Calculated properties

| compound | space group | functional | result |
|---|---|---|---|
| AuPd2Y | P4/mmm | r²SCAN | Im ε_inter at ħω = 3 eV 18; Im ε_inter at ħω = 5 eV 8.5 |
| Al9Ca2Ba | R-3m | r²SCAN | Im ε_inter at ħω = 0.5 eV 127; Im ε_inter at ħω = 0.75 eV 85; Im ε_inter at ħω = 1 eV 49; Im ε_inter at ħω = 1.25 eV 42; Im ε_inter at ħω = 1.5 eV 32; Im ε_inter at ħω = 2 eV 22 |
| Sc2MgAl5 | Amm2 | r²SCAN | Im ε_inter at ħω = 3 eV 19; Im ε_inter at ħω = 5 eV 10 |
| Ga2NiAc | Cmmm | r²SCAN | Im ε_inter at ħω = 3 eV 13; Im ε_inter at ħω = 5 eV 7.8 |
| LaPt2Si2 | P4/nmm | r²SCAN | Im ε_inter at ħω = 3 eV 12; Im ε_inter at ħω = 5 eV 9.1 |
| Al3AgCa4 | Pmm2 | r²SCAN | Im ε_inter at ħω = 0.5 eV 50; Im ε_inter at ħω = 0.75 eV 40; Im ε_inter at ħω = 1 eV 33; Im ε_inter at ħω = 1.25 eV 22; Im ε_inter at ħω = 1.5 eV 17; Im ε_inter at ħω = 2 eV 11 |
| Mo2Ti | I4/mmm | r²SCAN | Im ε_inter at ħω = 0.5 eV 61; Im ε_inter at ħω = 0.75 eV 46; Im ε_inter at ħω = 1 eV 34; Im ε_inter at ħω = 1.25 eV 37; Im ε_inter at ħω = 1.5 eV 38; Im ε_inter at ħω = 2 eV 31 |
| LaNi12B6 | Cmc21 | r²SCAN | Im ε_inter at ħω = 3 eV 10; Im ε_inter at ħω = 5 eV 8.5 |
| CuNiHf | I4mm | r²SCAN | Im ε_inter at ħω = 0.5 eV 2.9; Im ε_inter at ħω = 0.75 eV 13; Im ε_inter at ħω = 1 eV 20; Im ε_inter at ħω = 1.25 eV 12; Im ε_inter at ħω = 1.5 eV 8.6; Im ε_inter at ħω = 2 eV 14 |
| Cu2ScSi2 | I4/mmm | r²SCAN | Im ε_inter at ħω = 3 eV 14; Im ε_inter at ħω = 5 eV 10 |
| CoMn3Ti2 | R-3m | r²SCAN | Im ε_inter at ħω = 3 eV 15; Im ε_inter at ħω = 5 eV 9.0 |
| AuAgCa2P2 | P-6m2 | r²SCAN | Im ε_inter at ħω = 0.5 eV 9.6; Im ε_inter at ħω = 0.75 eV 5.0; Im ε_inter at ħω = 1 eV 4.3; Im ε_inter at ħω = 1.25 eV 3.8; Im ε_inter at ħω = 1.5 eV 3.6; Im ε_inter at ħω = 2 eV 6.2 |
| Zn2Co4Fe2C | I4/mmm | r²SCAN | Im ε_inter at ħω = 0.5 eV 50; Im ε_inter at ħω = 0.75 eV 53; Im ε_inter at ħω = 1 eV 42; Im ε_inter at ħω = 1.25 eV 28; Im ε_inter at ħω = 1.5 eV 21; Im ε_inter at ħω = 2 eV 19 |
| Sn4Pt2SrBa | Amm2 | r²SCAN | Im ε_inter at ħω = 0.5 eV 29; Im ε_inter at ħω = 0.75 eV 29; Im ε_inter at ħω = 1 eV 21; Im ε_inter at ħω = 1.25 eV 13; Im ε_inter at ħω = 1.5 eV 12; Im ε_inter at ħω = 2 eV 13 |
| LaYAu | Amm2 | r²SCAN | Im ε_inter at ħω = 0.5 eV 59; Im ε_inter at ħω = 0.75 eV 39; Im ε_inter at ħω = 1 eV 32; Im ε_inter at ħω = 1.25 eV 33; Im ε_inter at ħω = 1.5 eV 26; Im ε_inter at ħω = 2 eV 18 |
| GaCuPd | C2/m | r²SCAN | Im ε_inter at ħω = 3 eV 8.7; Im ε_inter at ħω = 5 eV 7.6 |
| Pt5B2 | C2/c | r²SCAN | Im ε_inter at ħω = 3 eV 11; Im ε_inter at ħω = 5 eV 10 |
| Bi2GaLa7N2 | I4/mmm | r2SCAN+rVV10 | Im ε_inter at ħω = 0.5 eV 39; Im ε_inter at ħω = 0.75 eV 25; Im ε_inter at ħω = 1 eV 21; Im ε_inter at ħω = 1.25 eV 18; Im ε_inter at ħω = 1.5 eV 15; Im ε_inter at ħω = 2 eV 9.2 |
| AgErGe | P-62m | r²SCAN | Im ε_inter at ħω = 3 eV 22; Im ε_inter at ħω = 5 eV 7.4 |
| Ga4Cu5Ba2 | Fmmm | r²SCAN | Im ε_inter at ħω = 0.5 eV 39; Im ε_inter at ħω = 0.75 eV 24; Im ε_inter at ħω = 1 eV 26; Im ε_inter at ħω = 1.25 eV 26; Im ε_inter at ħω = 1.5 eV 23; Im ε_inter at ħω = 2 eV 17 |
| AuPtTi | P4/nmm | r²SCAN | Im ε_inter at ħω = 3 eV 25; Im ε_inter at ħω = 5 eV 9.9 |
| Sn2Ni2Hf | P4/nmm | r²SCAN | Im ε_inter at ħω = 0.5 eV 38; Im ε_inter at ħω = 0.75 eV 34; Im ε_inter at ħω = 1 eV 32; Im ε_inter at ħω = 1.25 eV 25; Im ε_inter at ħω = 1.5 eV 25; Im ε_inter at ħω = 2 eV 23 |
| Ga3ZnNi4Sc2 | P-4m2 | r²SCAN | Im ε_inter at ħω = 3 eV 12; Im ε_inter at ħω = 5 eV 6.0 |
| GaRhRuHf | F-43m | r²SCAN | Im ε_inter at ħω = 3 eV 13; Im ε_inter at ħω = 5 eV 19 |
| InNi3La2Ge4 | P-4m2 | r²SCAN | Im ε_inter at ħω = 3 eV 14; Im ε_inter at ħω = 5 eV 11 |
| Zn3Ni2Ca4 | C2/m | r²SCAN | Im ε_inter at ħω = 3 eV 6.3; Im ε_inter at ħω = 5 eV 3.4 |
| platinum manganese | P4/mmm | r²SCAN | Im ε_inter at ħω = 0.5 eV 2.2; Im ε_inter at ħω = 0.75 eV 5.7; Im ε_inter at ħω = 1 eV 15; Im ε_inter at ħω = 1.25 eV 22; Im ε_inter at ħω = 1.5 eV 33; Im ε_inter at ħω = 2 eV 55 |
| CuScGe | Pnma | r²SCAN | Im ε_inter at ħω = 3 eV 14; Im ε_inter at ħω = 5 eV 9.2 |
| Rh7Er4Sb6 | Im-3m | r²SCAN | Im ε_inter at ħω = 0.5 eV 33; Im ε_inter at ħω = 0.75 eV 39; Im ε_inter at ħω = 1 eV 27; Im ε_inter at ħω = 1.25 eV 26; Im ε_inter at ħω = 1.5 eV 22; Im ε_inter at ħω = 2 eV 21 |
| ZnAu4Sc2Y | R-3m | r²SCAN | Im ε_inter at ħω = 0.5 eV 84; Im ε_inter at ħω = 0.75 eV 66; Im ε_inter at ħω = 1 eV 54; Im ε_inter at ħω = 1.25 eV 36; Im ε_inter at ħω = 1.5 eV 27; Im ε_inter at ħω = 2 eV 11 |
| ScNb2Pd9 | I4/mmm | r²SCAN | Im ε_inter at ħω = 0.5 eV 29; Im ε_inter at ħω = 0.75 eV 32; Im ε_inter at ħω = 1 eV 21; Im ε_inter at ħω = 1.25 eV 25; Im ε_inter at ħω = 1.5 eV 31; Im ε_inter at ħω = 2 eV 28 |
| In2RhHf6 | P-62m | r²SCAN | Im ε_inter at ħω = 0.5 eV 47; Im ε_inter at ħω = 0.75 eV 32; Im ε_inter at ħω = 1 eV 25; Im ε_inter at ħω = 1.25 eV 21; Im ε_inter at ħω = 1.5 eV 19; Im ε_inter at ħω = 2 eV 17 |